Ba2CuAlF9 (P21) | DFT (r2SCAN) | me*: 11.00 mₑ
AlPS₂Se₂ (#1) | N12 | me*: 0.86 mₑ
InCdAsS (#160) | r2SCAN+D4 | me*: 0.06 mₑ
CsNa2TaSe3O (Cm) | DFT-LDA | me*: 1.16 mₑ
PbGaAlBr₆ (#146), +1% [112̄0] uniaxial strain | rev-vdW-DF2 | me*: 0.46 mₑ
CaCoCmO₄ (#107) | r2SCAN+U | me*: 0.76 mₑ
TlNbOBr4 (C2) | r2SCAN+rVV10 | me*: 1.00 mₑ
FeNaK₂Br₆ (#225) | DFT (PBEsol) (remark: not the ground state; doubtful) | me*: 2.02 mₑ
CuPSe₄ (#15) | r2SCAN+rVV10 | me*: 0.87 mₑ
36H-SiC, -0.75% (0001) biaxial strain | SG4 | me*: 0.50 mₑ [expt.: unstrained SiC (phase not stated): electron mass 0.6 m_e]
AuFe₂RbBr₈ (#2) | r2SCAN+U+rVV10 | me*: 9.50 mₑ
ThCe₂Ca₃P₆ (#12) | r2SCAN+rVV10 | me*: 27.00 mₑ
AcAgCl4 (C2/m) | r2SCAN+rVV10 | me*: 0.52 mₑ
Ti₂GeO₆ (#162) | DFT (r2SCAN) | me*: 0.84 mₑ
CdSr₂O₃ (#139) | HLE17 | me*: 0.40 mₑ
ZnNaF₃ (#161) | DFT-LDA | me*: 0.46 mₑ
CuSrCl₄ (#140) | hybrid DFT (HSE06) (remark: not the ground state) | me*: 1.10 mₑ
β-TeO2 (Pbca), -4.5% biaxial strain in the (001) plane, other dimensions held | AK13 | me*: 0.55 mₑ
IrAgF₆ (#119) | DFT (r2SCAN) | me*: 17.00 mₑ
Fe₂YCaO₆ (#31) | r2SCAN+U | me*: 0.89 mₑ
SrNb2S4 (Pbcm) | DFT (r2SCAN) | me*: 0.77 mₑ
YN₃O₉ (#14) | r2SCAN+rVV10 | me*: 4.00 mₑ
HgLi₂S₂ (#12) | DFT (r2SCAN) | me*: 0.49 mₑ
ordered In₀.₂₅Ga₀.₂₅Al₀.₅Sb (#8) | DFT-LDA | me*: 0.04 mₑ